DFT results

Q: What does r²SCAN give for pyrite-type GeO2?
A: The D_calc is 6.720 g/cm3, the average nearest-neighbor distance is 1.918 Å, the lattice parameter a is 4.694 Å and the mean distance between the germanium site and the 6 closest atoms is 1.918 Å.
In the lab, GeO2 (α, tetragonal, P42/mnm) shows a density of 6.239 g/cm³ (293 K).